Computed values

With r2SCAN, we obtain for non-crystalline (SiO₂)₀.₇₄₂(Y₂O₃)₀.₁₈₂(Ta₂O₅)₀.₀₇₅ (remark: a learned potential made the glass) a theoretical electronic band gap taking tail states into account of 4.13 eV.

Calculations on non-crystalline (SiO₂)₀.₇₅(Y₂O₃)₀.₁₅(Al₂O₃)₀.₁ with HSE06 (remark: a learned potential made the glass) yield a theoretical electronic band gap taking tail states into account of 6.004 eV.

Calculations on non-crystalline (SiO₂)₀.₆₄₉(Al₂O₃)₀.₂₉₁(Sc₂O₃)₀.₀₆₁ with HSE06 (remark: a learned potential made the glass) yield a theoretical electronic band gap taking tail states into account of 5.843 eV.